DFT results

Q: What does r2SCAN+rVV10 give for Cu2Hg2O5 (P1, #1)?
A: The magnetic moment per formula unit is 0.00 μB.

Q: What does r2SCAN give for CaZrMn4Si4 (P4/mmm, #123)?
A: The magnetic moment per formula unit is 0.00 μB.

Task: estimate the r2SCAN result for IrSiAsP (P21).
Answer: magnetic moment per formula unit 0.00 μB

Q: What does HSE06+D3 give for LuSeBr (Pmmn)?
A: The magnetic moment per formula unit is 0.00 μB.

Q: What does WC give for CoPdCu (P-3m1, #164) (remark: another spin order may be lower)?
A: The magnetic moment per formula unit is 1.92 μB.

Task: estimate the r2SCAN result for MnSiF6 (R-3, #148).
Answer: magnetic moment per formula unit 0.00 μB

Q: What does r2SCAN give for KCaGd3Y2O5Cl6 (P31m, #157) (remark: the magnetic order is undecided)?
A: The magnetic moment per formula unit is 7.00 μB.

Q: What does r2SCAN give for CaNi2Cr2O8 (P1, #1) (remark: another spin order may be lower)?
A: The magnetic moment per formula unit is 6.01 μB.